DFT results

Hg8Cd7PdO16 (space group P21/c) by DFT-HSE06 => magnetic moment 0.00 μB per formula unit
KAuF4 (space group C2/m) by DFT-r2SCAN => magnetic moment 0.00 μB per formula unit
ZnBeTe2 (space group I-42d) by r2SCAN+rVV10 => magnetic moment 0.00 μB per formula unit
HfNb3C (space group Pnma) by DFT-r2SCAN => magnetic moment 0.00 μB per formula unit
Rb3CaNp2S6 (space group C2/m) by r2SCAN+rVV10 => magnetic moment 7.00 μB per formula unit
ZrFe5Si3 (space group P4/mmm) by DFT-r2SCAN => magnetic moment 0.00 μB per formula unit
Ti2Mo2C3 (space group C2/m) by DFT-r2SCAN => magnetic moment 0.00 μB per formula unit
Mn2Pt5Cu (space group Cmmm) by DFT-r2SCAN => magnetic moment 8.89 μB per formula unit
Mn4CoRu3 (space group P4/mmm) by DFT-r2SCAN => magnetic moment 13.55 μB per formula unit
D019 WCo3 (space group P63/mmc) by r2SCAN+rVV10 (remark: other calculations of this phase find no net moment) => magnetic moment 1.62 μB per formula unit
delafossite CuCoO2 (space group R-3m) by DFT-r2SCAN => magnetic moment 0.00 μB per formula unit
Heusler ScPd2Al (space group Fm-3m) by DFT-r2SCAN => magnetic moment 0.00 μB per formula unit
Ti4CdC3 (space group P63/mmc) by DFT-r2SCAN => magnetic moment 0.00 μB per formula unit
ZrCo2Si2 (space group Pbcm) by DFT-r2SCAN => magnetic moment 0.81 μB per formula unit
SrMg5Zn12N12 (space group P-31m) by HSEsol => magnetic moment 0.00 μB per formula unit
K2Ni3Se4 (space group Fddd) by r2SCAN+rVV10 => magnetic moment 0.00 μB per formula unit